Computed values

When Ta3Au2 (space group I4/mmm) is calculated with GGA-PBEsol, the unit cell volume (Z = 2) is 172.3 Å³.
We ran PET-OMat-S (machine-learned potential) on AuHg (space group P6_3/mmc) and found that its unit cell volume (4 atoms) is 96.19 Å³.